With G0W0@HSE06, we obtain for Fe2MoO4 (C2/m) (start: HSE06) a HSE06+G0W0 band gap of 1.70 eV, a smallest same-spin direct gap from G0W0 on top of HSE06 of 1.98 eV, a spin splitting of the conduction band edge (HSE06+G0W0) of 1.09 eV and an exchange splitting of the valence band maximum from G0W0 on top of HSE06 of 0.29 eV.